First-principles data

rhombohedral Sc2NSe (R-3m) was studied in r2SCAN, where its reflectance (450 nm) equals 26 %, its reflectance (550 nm) equals 37 %, its reflectance (633 nm) equals 31 % and its reflectance (650 nm) equals 28 %.

HoCo3B2 (P6/mmm) was studied in r2SCAN, where its resistivity times mean free path along worst axis equals 44.1 ×10⁻¹⁶ Ω m².

hexagonal La3WO9B (P6_3) was studied in r2SCAN, where its computed least direct gap with spin-orbit coupling equals 3.77 eV.

monoclinic VBaTlS4 (P2_1/m) was studied in r2SCAN+rVV10, where its field gradient Vzz (Tl) equals 1.94 ×10²¹ V/m², its field gradient's asymmetry (Tl) equals 0.55, its field gradient Vzz (Ba) equals -6.48 ×10²¹ V/m², its field gradient's asymmetry (Ba) equals 0.57, its quadrupole coupling size (Ba) equals 37.0 MHz and its highest NQR line (Ba) equals 19.4 MHz.

Within r2SCAN, monoclinic Hg2Ge2AsP3 (C2) (evaluated at temperature T = 600 K) is found to have a cubic forces at classical thermal displacements percent of harmonic of 26, a four phonon percent of heat carrying phonons scattering of 31 and a tunnelling percent of conductivity of 11.

Within r2SCAN+U, rutile MoO2 (P4_2/mnm) is found to have a mean linear thermal expansion at 300 K of 4.1 ppm/K, a mean linear thermal expansion from 300 to 1000 K of 5.3 ppm/K, a fully quasi harmonic thermal expansion at 300 K of 4.1 ppm/K, a mean Gruneisen parameter at 300 K of 1.05, a thermal pressure at 300 K of 2.9 MPa/K and a zero point swelling of 0.59 % of volume.

Within r2SCAN, a neutral missing Ti atom (v_Ti) in hexagonal Ti3Mg2O8 (P6_3mc) (Ti-rich) is found to have a formation energy of 12.92 eV.

Within HSE06, N-Nb2O5 is found to have a shortest distance from Nb to its first shell of neighbours of 1.735 Å.

Within r2SCAN+rVV10, C20H18N4NiO6 (P-1) is found to have a bulk modulus of 24 GPa.

Within r2SCAN, orthorhombic RuHf3N (Cmcm) is found to have an absorption of a small sphere in water (400 to 700 nm) of 14 μm²/μm³ and an absorption of a small sphere in water (700 to 1350 nm) of 5.2 μm²/μm³.

triclinic EuNpP2O8 (P-1) was studied in r2SCAN, where its net magnetic moment equals 0.83 μB/atom.

zincblende BeTe was studied in r2SCAN, where its electron density of states mass equals 1.1 m_e, its effective density of conduction states at 300 K equals 2.8e+19 per cm³, its distance to the next conduction band equals 0.63 eV, its hole mass equals 0.41 m_e, its hole density of states mass equals 1.4 m_e and its effective density of valence states at 300 K equals 4.1e+19 per cm³.

Within r2SCAN+U, cubic NpBaO3 (Pm-3m) is found to have a sizes of spin moments (with spin-orbit coupling, Np) of 2.45 μB.

monoclinic Nb2NiMg2O8 (C2/c) (evaluated at temperature T = 300 K) was studied in r2SCAN+U, where its median free path (heat carriers) equals 34 nm, its median speed (heat carriers) equals 3.3 km/s and its median lifetime (heat carriers) equals 9.1 ps.

Within r2SCAN, tetragonal ZrNdH4 (I4_1/amd) is found to have a density of 5.93 g/cm³ and a states at Fermi level of 0.204 per eV per atom.

monoclinic PtSr6As2N (P2_1/c) was studied in r2SCAN+rVV10, where its electron mass (at 5° from a) equals 0.57 m_e, its electron mass (at 5° from the normal to the ab plane) equals 1.0 m_e and its electron mass (along b) equals 1.1 m_e.

tetragonal In4NiSc5 (P4/mmm) was studied in r2SCAN, where its states at the Fermi level per eV per atom of its element (Sc 3d) equals 0.70, its states at the Fermi level per eV per atom of its element (Ni 3d) equals 0.38, its states at the Fermi level per eV per atom of its element (In 5s) equals 0.023 and its states at the Fermi level per eV per atom of its element (In 5p) equals 0.22.

Within r2SCAN+SOC, Péligot's salt (CrKO3Cl) is found to have a valence spin splitting of 0.00 meV, a valence spin splitting coefficient α of 0.00 eV Å, a conduction spin splitting of 0.00 meV and a conduction spin splitting coefficient α of 0.00 eV Å.

Within r2SCAN with HSE06's shift, non-crystalline As33Se30Si37 (remark: a learned potential made the glass) is found to have a refractive index at 1550 nm of 2.898.

monoclinic Pt8NiLa3 (Cm) was studied in r2SCAN, where its volume equals 19.2 Å³/atom.

Within HSE06 on a learned potential's paths, Li migration by the interstitial mechanism in LiTa3O8 (C2/c) (charge: 1, path: the easiest) is found to have a migration barrier of 0.47 eV.

F on O's site next to Mg on In's site in bixbyite In2O3 (Ia-3) was studied in PBE0, where its binding energy (positive if they attract) (F_O(+1) + Mg_In(0) → F_O–Mg_In(+1)) equals 0.28 eV and its binding energy (positive if they attract) (F_O(+1) + Mg_In(-1) → F_O–Mg_In(0)) equals 0.68 eV.

orthorhombic Pt2PdMgO6 (Cmmm) was studied in r2SCAN, where its bulk modulus equals 208 GPa.

The (130) surface of BaSrMgAs2 (Cmc21) was studied in r2SCAN+rVV10, where its surface ionization energy equals 3.18 eV.

Bi vacancy in Zr2Pt2GaBi (I-42d) (in the growth that favours it most) was studied in r2SCAN with HSE06 band edges (remark: further charges may be stable), where its formation energy with Fermi level in mid gap equals 3.32 eV.

Within r2SCAN+U, monoclinic MnTiP2O8 (P2_1/m) is found to have an elastic constant (C44) of 41.1 GPa, an elastic constant (C55) of 37.1 GPa, an elastic constant (C66) of 26.2 GPa, an elastic constant (C15) of -2.7 GPa, an elastic constant (C25) of 6.3 GPa and an elastic constant (C35) of -19.9 GPa.

Within r2SCAN with HSE06 band edges, a H interstitial defect (H_i) in monoclinic ordered Hf0.5Ti0.5O2 (P2/c) is found to have a transition level above valence band (+1/-1) of 3.96 eV and a transition level below conduction band (+1/-1) of 0.87 eV.

The 119Sn Mössbauer effect in monoclinic Sn2GaY8 (C2/m) was studied in r2SCAN, where its isomer shift against CaSnO3 or SnO2 (Sn) equals 1.71 mm/s, its quadrupole splitting (Sn) equals -0.66 mm/s, its field gradient Vzz (Sn) equals 7.80 ×10²¹ V/m² and its field gradient's asymmetry (Sn) equals 0.40.

Within r2SCAN, Ni2Cu5Zn5 (C2/m) is found to have a field gradient Vzz (Ni) of 1.60 ×10²¹ V/m², a field gradient's asymmetry (Ni) of 0.42, a quadrupole coupling size (Ni) of 6.29 MHz and a highest NQR line (Ni) of 3.23 MHz.

Within HSE06, a Mg interstitial defect (Mg_i) in non-crystalline O0.6364La0.1818Si0.1818 (remark: this method missed its lab check; a learned potential made the glass) is found to have a standard deviation over sites of the vertical level above valence band (charge +1 to +2) of 0.28 eV and a standard deviation over sites of the vertical level above valence band (charge 0 to +1) of 0.99 eV.

Within r2SCAN, tetragonal MoZrSi (I4/mmm) is found to have a unscreened plasma energy of free electrons of 4.45 eV, a lowest plasmon of 18.53 eV, a plasmonic quality −ε1/ε2 at 633 nm of 0.07, a sunlight absorbed by an opaque piece of 40 %, a daylight through a 10 nm film of 18 % and a width of hyperbolic range of 0.00 eV.

Within r2SCAN+SOC, rhombohedral GeSb2Te4 (R3m) (remark: The undoped crystal's own electrons and holes change the coefficient by 10 μV/K or more up to 10¹⁹ per cm³ at 300 K, up to 10²⁰ at 600 K and up to 10²⁰ at 900 K, and the second set's often at heavier doping and lower temperature too. Those values hang on the overlap, and on giving electrons and holes the same relaxation time. r2SCAN can close a real gap. HSE06 gives these bands no gap) is found to have a undoped Seebeck coefficient (a, 300 K) of 33 μV/K, a undoped Seebeck coefficient (a, 600 K) of 27 μV/K, a undoped Seebeck coefficient (a, 900 K) of 13 μV/K, a undoped Seebeck coefficient (c, 300 K) of 119 μV/K, a undoped Seebeck coefficient (c, 600 K) of 136 μV/K and a undoped Seebeck coefficient (c, 900 K) of 95 μV/K.